First-principles data

According to PBEsol, tetragonal Pd₂HgH₂ (palladium mercury hydride) (I4/mmm) has a cell volume per atom of 11.0 Å³ per atom. At the PET-MAD-S 1.6 (machine-learned potential) level, rhombohedral AsB₂Sb (R3m) (+4.5% isotropic strain within the (112̄0) plane) shows a total energy per atom referenced to zero strain of 52.32 meV/atom and an average in-plane stress (σ_xx + σ_yy)/2 (tensile > 0) of 10.78 GPa. At the PET-MAD-S 1.6+D3(BJ) (machine-learned potential) level, an atomically thin sheet of α-magnesium dichloride (2-layer stack) shows an energy of cleavage of 0.22 J/m². At the Boltzmann equation in PET-MAD, on a structure that the potential relaxed and DFT didn't level, rhombohedral B₂NaO₆Sb (R3̄) (temperature: 300) shows an orientationally averaged κ_ph at T = 300 K from the BTE with MLIP force constants of 10.77 W m-1 K-1, a highest principal lattice thermal conductivity at 300 K from the Peierls–Boltzmann equation with a machine-learned force field of 14.69 W m-1 K-1, a lattice thermal conductivity along the least conductive direction at 300 K (BTE, machine-learned potential) of 2.93 W m-1 K-1, a highest-to-lowest directional ratio of lattice thermal conductivity κ_l at 300 K obtained by solving the BTE with a machine learning potential (MLP) of 5.01, a direction-averaged LTC in the isotopically pure limit at 300 K (MLP-based phonon BTE) of 10.89 W m-1 K-1 and an avg. phonon linewidth/frequency (300 K, BTE, ML potential) of 1.5 %. According to PBEsol, cubic boron nitride (F4̄3m) (+2% isotropic strain within the (111) plane) has a conduction-band effective mass of 0.38 m0. According to PET-OMAD-S (machine-learned potential), tetragonal Na-Sn compound NaSn (P4/mmm) has a lowest optical-branch frequency at the BZ center (negative for an imaginary mode) of 111.1 cm⁻¹. According to r²SCAN, orthorhombic lithium titanium oxyphosphate (Aem2) has an electron self-trapping energy of 0.88 eV, an electron polaron level below the CBM of 1.96 eV and a depth of the self-trapped electron level on Ti of 1.96 eV. According to HSE06, rhombohedral Li₄SrP₂ (lithium strontium phosphide) (R3̄m) has a formation energy of -0.93 eV/atom. According to PBE, cubic Au-In compound AuIn₂ (Fm3̄m) has a B_0 of 53 GPa. According to r2SCAN+D4, monoclinic SiH₄F₂·H₂O (P2₁) has a volumetric mass density of 1.24 g/cc. According to r²SCAN, orthorhombic CMoSiW (Pmm2) has a formation energy of 0.04 eV/atom. According to r²SCAN, tetragonal Rh-Ag-Cu compound RhAgCu₂ (P4/mmm) has a lowest optical-branch frequency at the BZ center (negative for an imaginary mode) of 40.59 cm⁻¹. According to r²SCAN, hexagonal Ca-Nd-Ni compound Ca₃NdNi₄ (P6̄m2) has a crystal elongation from the Wulff construction of 1, an equilibrium crystal shape (ECS) flatness of 2.17, a percentage of total facet area from the dominant form in the equilibrium morphology of 43 %, a Wulff-averaged surface energy of 0.73 J/m², a formation energy ΔE_f for a 5 nm crystallite of 0.002 eV/atom and a sphericity Ψ of the equilibrium particle shape of 0.85. At the HSE06 level, hexagonal NaPo (P6₃/mmc) shows a computed band gap of 0.09 eV. According to HSE06, rhombohedral AsGaGeSi (R3m) has a computed smallest direct gap of 1.47 eV. At the PBEsol level, rhombohedral ZrNbC (zirconium niobium carbide) (R3m) shows a cell volume per atom of 15.2 Å³ per atom. At the strained cells' stresses (r2SCAN) level, trigonal LiCoS₂ (lithium cobalt sulfide) (P3̄m1) (temperature: 300, bands: hse06, carriers: holes, doping: 19) shows an input longitudinal modulus for the AMSET calculation of 153 GPa. At the PET-OMat-S (machine-learned potential) level, orthorhombic CrNbN₂ (chromium niobium nitride) (Imma) shows an isotropic shear modulus μ (Hill approximation) of 90.78 GPa, a modulus of elasticity (Hill average) of 244.1 GPa, an ω_max(Γ) of the simulation cell of 590.3 cm⁻¹, a ΔE relative to the P4/mmm configuration of -12.59 meV/atom, a Hill-averaged Poisson ratio of 0.345 and a longitudinal wave velocity of the polycrystalline aggregate of 7.301 km s⁻¹. According to r2SCAN+D4, 1T-TiS2 (P-3m1) has an interlayer sliding barrier of 2.69 meV/Å² and an energy barrier for interlayer sliding at the more resistant gap if two exist of 2.69 meV/Å². According to PBE, In substituting for Si in Ge3Si (P3m1) (1 in 9) has a unit cell dimension a of 4.026 Å, a cell parameter along the c axis of 6.635 Å, an average nearest-neighbor distance at the 4-coordinate dopant site of 2.595 Å and a relative change in volume per atom of 1.357 %. According to r²SCAN, tetragonal Ta-Al compound TaAl (P4/mmm) has a (ρλ)_ab of 14.80 10⁻¹⁶ Ω m² and a ρλ figure of merit for c-axis transport of 8.849 10⁻¹⁶ Ω m². According to PBE0@PBE, orthorhombic O₆Pb₃Se (Cmcm) has a computed E_g^dir of 3.745 eV. According to r²SCAN, a neutral boron monovacancy (VB) in tetragonal lithium metaborate (I4̄2d) has a M_tot(with vacancy) − M_tot(pristine) of 3 Bohr magnetons. According to r2SCAN+rVV10, orthorhombic Cs₆PtS₂ (cesium platinum sulfide) (Pnma) has a magnetic moment of 0.00 μB per atom.